We ran DFT-r2SCAN on La2IrAuGa in P21/m and found that its elastic constant C44 is 5.8 GPa, its elastic constant C55 is 25.3 GPa, its elastic constant C66 is 27.3 GPa, its elastic constant C15 is 8.7 GPa, its elastic constant C25 is 4.9 GPa and its elastic constant C35 is 4.4 GPa.

We ran N12 on fluorite-type PtIn2 (strained +3% in shear between [110] and [001]) and found that its frequency of the lowest Γ-point optical mode (negative values denote imaginary frequencies) is 130.2 1/cm.

When C40 WSi2 is calculated with DFT-r2SCAN, the maximum e33 over all directions is 0.00 C/m2, the maximum longitudinal piezoelectric strain constant is 0.0 pC/N, the largest shear piezoelectric strain coefficient is 4.9 pC/N, the unsigned hydrostatic piezo coefficient dh is 0.0 pC/N, the effective g33 along the optimum direction is 0.0 mV m/N and the maximum thickness-mode electromechanical coupling coefficient k_t² is 0.0 %.

We ran PET-OMat-S (machine-learned potential) on Hf2Mn3Ga in R-3m (biaxial ε∥ = +1%, (0001) plane) and found that its volume is 14.8 Å^3/atom.

We ran r²SCAN+D3(BJ)-ATM on Au3TaSSe3 in R3m (remark: doubtful) and found that its ⟨ε∞⟩ is 7.403 and its long-wavelength refractive index n∞ averaged over polarisation directions is 2.721.

We ran r²SCAN+D3(BJ)-ATM on ZnAl2HfO6 in R3 and found that its frequency of the lowest Γ-point optical mode (negative values denote imaginary frequencies) is 133.6 1/cm, its ⟨ε∞⟩ is 3.828, its long-wavelength refractive index n∞ averaged over polarisation directions is 1.957 and its extraordinary minus ordinary refractive index is -0.064.

We ran PET-OMat-S+D3(BJ) (machine-learned potential) on Ag2MnZrSe4 in Fmm2 and found that its maximum phonon frequency at Γ (simulation cell) is 262.9 1/cm.

When the (10-10) surface of Y2O2(CN2) in P63/mmc (ending in half a plane of CN2 over YO, from the bulk band edges) is calculated with DFT-HSE06, the conduction band minimum below the vacuum level is 1.49 eV.

We ran DFT-r2SCAN on the (10-17) facet of Sr3Lu4O9 in R3 and found that its surface formation energy is 1.23 J/m2.

We ran DFT-r2SCAN on La3Ni4P4O2 in I4/mmm and found that its Fermi-level density of states is 0.39 per eV per atom.

We ran DFT-r2SCAN on Sc4NiIn3 in P4/mmm and found that its volume scaling exponent of the magnetic moment is 1.10 and its bulk modulus −V(∂P/∂V) is 78.9 GPa.

We ran DFT-r2SCAN on ScPd4In3 in I4/mmm and found that its Sc 3d orbital occupancy per atom is 1.7, its EF-referenced center of mass of the occupied Sc 3d partial DOS is -2.55 eV, its Pd 4d orbital occupancy per atom is 9.4, its EF-referenced center of mass of the occupied Pd 4d partial DOS is -3.34 eV, its In 5s orbital occupancy per atom is 1.0 and its EF-referenced center of mass of the occupied In 5s partial DOS is -6.52 eV.

When Cu2PF in P-1 (nonmagnetic calculation) is calculated with r²SCAN+rVV10, the formation energy is -0.84 eV atom⁻¹.

We ran rMS-RPBEl on K2NaLiCu4Se4 in C2/m and found that its electron effective mass m* is 0.08 m_0.

When In2UBr4F2 in C2/m is calculated with r²SCAN+rVV10, the size of the Br NMR quadrupolar coupling CQ is 78.5 MHz, the highest pure quadrupole resonance frequency of bromine is 40.3 MHz, the electric field gradient Vzz at F is 2.44 ×10²¹ V/m² and the asymmetry parameter of the electric field gradient at F is 0.15.

When the cadmium (0001)/iridium monosilicide (011) interface is calculated with r²SCAN+rVV10, the W_sep is 1.61 J/m2, the work of adhesion (limited to the metal's work of cohesion) is 0.92 J/m2, the Young–Dupré contact angle is 0 ° and the interfacial distance is 2.03 Å.

When Cu2NiF8 in P21/c is calculated with r²SCAN+U, the calculated direct band gap is 1.08 eV.

When CsTl4Br5 in Immm is calculated with r²SCAN+rVV10, the Cs 5p orbital occupancy per atom is 6.0, the barycentre of the filled part of the Cs 5p band referenced to the valence band edge Ev is -7.37 eV, the Tl 6s orbital occupancy per atom is 2.0, the barycentre of the filled part of the Tl 6s band referenced to the valence band edge Ev is -3.79 eV, the Tl 6p orbital occupancy per atom is 0.8 and the Br 4p orbital occupancy per atom is 5.4.

When SrSc2Ni9 in R-3m is calculated with DFT-r2SCAN, the Fermi-level density of states is 0.76 per eV per atom.

We ran DFT-PBEsol on B2PSb in P-4m2 (+2.25% shear strain between [110] and [001]) and found that its frequency of the lowest Γ-point optical mode (negative values denote imaginary frequencies) is 203.1 1/cm, its lattice thermal conductivity (κxx + κyy + κzz)/3 at 300 K is 183.4 W m-1 K-1, its 300 K lattice thermal conductivity (LTC) transverse to the c axis is 208.0 W m-1 K-1, its κL,c(300 K) is 134.2 W m-1 K-1 and its mean κ_lat of the monoisotopic crystal at T = 300 K is 237.1 W m-1 K-1.

We ran r²SCAN+U+rVV10 on W3O8 in Pbam and found that its magnetic moment is 0.00 Bohr magnetons per atom.

When MnCrVSe4 in Cm is calculated with DFT-r2SCAN, the resistivity × MFP, worst axis is 198 ×10⁻¹⁶ Ω m² and the spin polarization P of the electric current is 100 %.

We ran DFT-r2SCAN on Sc4Rh2Au in R-3m and found that its mean Bader charge on scandium atoms is 1.52 e, its mean Bader charge on rhodium atoms is -2.21 e and its mean Bader charge on gold atoms is -1.69 e.

When B on C's site next to interstitial H in C in Fd-3m is calculated with DFT-HSE06, the binding energy Eb for B_{C}′ + H_{i}^{•} -> (B_{C}-H_{i})^{×} (energy cost of separating the pair) is 2.60 eV, the binding energy Eb for B_{C}′ + H_{i}^{×} -> (B_{C}-H_{i})′ (energy cost of separating the pair) is -0.08 eV and the binding energy Eb for B_{C}′ + H_{i}′ -> (B_{C}-H_{i})′′ (energy cost of separating the pair) is -1.17 eV.